First-principles data

[revTPSS] rock-salt SnS: cell volume V = 194.2 Å³, number of formula units Z = 4
[r2SCAN] orthorhombic CrMnFe2 in Immm: unit cell volume = 99.28 Å³, number of atoms in the cell = 8
[PBEsol] hexagonal LaF3 in P6_3/mmc: unit cell volume (8 atoms) = 107.6 Å³, volume per atom = 13.45 Å³
[HSE06] cubic HgPo in Fm-3m: conventional cell volume = 241.8 Å³, number of formula units Z = 4